Calculated properties

compound & symmetry & theory & result \\
\hline
In$_{3}$NAs$_{2}$ & Imm2, orthorhombic & DFT-PBEsol & volume of the conventional unit cell 278.5 Å³; number of atoms in the cell 12; volume per atom 23.21 Å³ \\
CuPd$_{5}$ReTi & Immm, orthorhombic & SevenNet-l3i5 (machine-learned potential) & unit cell volume (Z = 2) 238.0 Å³; volume per atom 14.87 Å³ \\